Computed values

Sr2CuSi (P21/m) by r2SCAN meta-GGA -> energy given off on taking up N2 4.32 eV per molecule, mass that the first step takes up as N2 3.5 %